formula	symmetry	functional	result
BaSrNCl	R3m	r2SCAN+rVV10	conventional cell volume (hexagonal axes, 12 atoms) 298.0 Å³
SnHgCu<sub>4</sub>	F-43m, No. 216	DFT (r2SCAN)	unit-cell volume (Z = 4) 354.5 Å³
VLaBaO<sub>4</sub>	Cmcm, No. 63	MACE-MPA-0 (machine-learned potential)	volume of the conventional unit cell (Z = 4) 413.2 Å³; volume per atom 14.76 Å³
K<sub>2</sub>N<sub>2</sub>Cl	C2/m, No. 12	PET-MAD-S 1.6 (machine-learned potential)	unit cell volume (10 atoms) 236.8 Å³